Computed values

compound; symmetry; system; theory; remark; tensile surface stress averaged over directions [N/m]
Ta₅Ge₃; No. 140; (110) face, outermost layer a half-occupied layer of Ge, subsurface 2 Ta; r2SCAN meta-GGA; -; 4.0
TlPrTe2; R-3m; (10-110) surface, ending in Te over TlPr; r²SCAN+rVV10; 4f levels left out; 0.2